Hg₂SiF₆ (space group P-1, #2) by r2SCAN+rVV10 → per-atom electron population of the occupied Hg(5d) states 9.9, occupied Hg 5d band center relative to the valence band maximum -4.41 eV, per-atom electron population of the occupied Si(3p) states 0.6, occupied Si 3p band center relative to the valence band maximum -5.60 eV, per-atom electron population of the occupied F(2p) states 5.7, occupied F 2p band center relative to the valence band maximum -3.61 eV
NaMg₂CoH₈ (space group P-3m1, #164) by r2SCAN shifted to the HSE06 gap → real part of the refractive index at 589 nm with the electric field perpendicular to c 1.92, refractive index along the c axis at 589 nm 1.85
MgZn7O8 (space group P3m1), N on O's site, site 1b at 1/3 2/3 0.88 by r2SCAN with HSE06 band edges (remark: further charges may be stable) → ZPL energy for hole capture by the -1 charge state 1.72 eV, lattice relaxation energy for hole capture by the -1 charge state 0.45 eV, mean phonon energy ħω for hole capture at q = -1 46 meV, lower-bound Huang-Rhys factor for capture of a hole by the defect with charge -1 9.9, ΔEb (classical, nonradiative hole capture, q = -1) 0.88 eV, PL peak position for radiative hole capture by the -1 charge state 1.26 eV
K₃Li₂AuF₉ (space group C2/m, #12) by DFT (r2SCAN) → formation energy relative to the convex hull 31 meV/atom, cohesive energy (E_coh) 3.58 eV per atom, D_calc 4.01 g/cm^3, heat of formation with spin-orbit effects included -2.454 eV per atom